Crystal	Symmetry	Method	Remark	Result
Rh3Bi2S2	C2/m	r2SCAN with spin–orbit coupling	The undoped crystal's own electrons and holes change the coefficient by 10 μV/K or more up to 10²¹ per cm³ at 300 K, up to 10²¹ at 600 K and up to 10²¹ at 900 K, and the second set's often at heavier doping and lower temperature too. Those values, of which some even have their sign reversed, hang on the overlap, and on giving electrons and holes the same relaxation time. r2SCAN can close a real gap	undoped Seebeck coefficient (300 K) 5 μV/K; undoped Seebeck coefficient (600 K) 4 μV/K; undoped Seebeck coefficient (900 K) 1 μV/K
orthorhombic NbCu2KS4	Ama2, No. 40	r2SCAN with spin–orbit coupling	-	undoped Seebeck coefficient (a, 900 K) 453 μV/K; undoped Seebeck coefficient (c, 900 K) -156 μV/K
tetragonal Pt2SeS	P-4m2, No. 115	r2SCAN with spin–orbit coupling	The undoped crystal's own electrons and holes change the coefficient by 10 μV/K or more up to 10¹⁹ per cm³ at 600 K and up to 10²⁰ at 900 K, and the second set's often at heavier doping and lower temperature too. Those values hang on the gap, and on giving electrons and holes the same relaxation time. r2SCAN usually makes a gap too narrow. HSE06 gives these bands a gap of 1.38 eV	undoped Seebeck coefficient (300 K) 90 μV/K; undoped Seebeck coefficient (600 K) 26 μV/K; undoped Seebeck coefficient (900 K) -4 μV/K
KSmTe2	R-3m	r2SCAN with spin–orbit coupling	-	undoped Seebeck coefficient (a, 600 K) 110 μV/K; undoped Seebeck coefficient (a, 900 K) -25 μV/K; undoped Seebeck coefficient (c, 600 K) -684 μV/K; undoped Seebeck coefficient (c, 900 K) -494 μV/K